First-principles data

| Formula | Symmetry | Functional | Result |
|---|---|---|---|
| LaPd4ZnAl2 | R-3m | r²SCAN | distance to the convex hull 42 meV/atom; cohesive energy 4.44 eV per atom; density of states at the Fermi level 0.42 per eV per atom; Sommerfeld parameter γ from the bare DOS at E_F 8.00 mJ/(mol K²); density 8.08 g/cc |
| NaV2Cl6 | C2/m | r2SCAN+U | distance to the convex hull 0.0 meV/atom; density of states at the Fermi level 0.31 per eV per atom; Sommerfeld parameter γ from the bare DOS at E_F 6.66 mJ/(mol K²); density 2.68 g/cc |
| lanthanum gold sulfide (La₆Au₂S) | P2₁/c | r²SCAN | distance to the convex hull 55 meV/atom; cohesive energy 4.62 eV per atom; density of states at the Fermi level 0.94 per eV per atom; Sommerfeld parameter γ from the bare DOS at E_F 19.98 mJ/(mol K²); density 7.16 g/cc; energy of formation including the spin-orbit interaction -0.924 eV per atom |
| Pd₅PtGa₂ intermetallic | Pbam | r²SCAN | distance to the convex hull 55 meV/atom; cohesive energy 4.43 eV per atom; density of states at the Fermi level 0.85 per eV per atom; Sommerfeld parameter γ from the bare DOS at E_F 16.00 mJ/(mol K²); density 12.24 g/cc; energy of formation including the spin-orbit interaction -0.443 eV per atom |
| La₅Ir₂In intermetallic | I4/mcm | r²SCAN | distance to the convex hull 0.0 meV/atom; cohesive energy 5.22 eV per atom; density of states at the Fermi level 0.94 per eV per atom; Sommerfeld parameter γ from the bare DOS at E_F 17.76 mJ/(mol K²); density 8.36 g/cc; energy of formation including the spin-orbit interaction -0.679 eV per atom |
| Rh₃Zn₂Sn intermetallic | P-3m1 | r²SCAN | distance to the convex hull 0.0 meV/atom; cohesive energy 4.30 eV per atom; density of states at the Fermi level 0.23 per eV per atom; Sommerfeld parameter γ from the bare DOS at E_F 3.24 mJ/(mol K²); density 10.73 g/cc; energy of formation including the spin-orbit interaction -0.540 eV per atom |
| magnesium zinc rhodium oxide (MgZnRhO₄) | Imma | r²SCAN | distance to the convex hull 15 meV/atom; cohesive energy 4.57 eV per atom; density of states at the Fermi level 0.13 per eV per atom; Sommerfeld parameter γ from the bare DOS at E_F 2.17 mJ/(mol K²); density 5.67 g/cc |
| Ti₂Al intermetallic | Cmcm | r²SCAN | distance to the convex hull 18 meV/atom; cohesive energy 4.65 eV per atom; density of states at the Fermi level 0.59 per eV per atom; Sommerfeld parameter γ from the bare DOS at E_F 4.20 mJ/(mol K²); density 4.08 g/cc |
| molybdenum manganese rhodium silicide (MoMnRhSi) | F-43m | r²SCAN | distance to the convex hull 102 meV/atom; cohesive energy 5.20 eV per atom; density of states at the Fermi level 0.31 per eV per atom; Sommerfeld parameter γ from the bare DOS at E_F 2.96 mJ/(mol K²); density 8.75 g/cc |
| Ag2 Mg1 Se4 Te1 | Imma | r²SCAN | distance to the convex hull 45 meV/atom; cohesive energy 2.86 eV per atom; density of states at the Fermi level 0.15 per eV per atom; Sommerfeld parameter γ from the bare DOS at E_F 2.72 mJ/(mol K²); density 6.33 g/cc; energy of formation including the spin-orbit interaction -0.380 eV per atom |
| Y₂Pd₆Sn intermetallic | P-3m1 | r²SCAN | distance to the convex hull 77 meV/atom; cohesive energy 4.79 eV per atom; density of states at the Fermi level 0.42 per eV per atom; Sommerfeld parameter γ from the bare DOS at E_F 8.82 mJ/(mol K²); density 9.20 g/cc; energy of formation including the spin-orbit interaction -0.771 eV per atom |
| Mo3 S2 Se2 | P1 | r²SCAN | distance to the convex hull 41 meV/atom; cohesive energy 4.68 eV per atom; density of states at the Fermi level 0.46 per eV per atom; Sommerfeld parameter γ from the bare DOS at E_F 7.63 mJ/(mol K²); density 5.94 g/cc |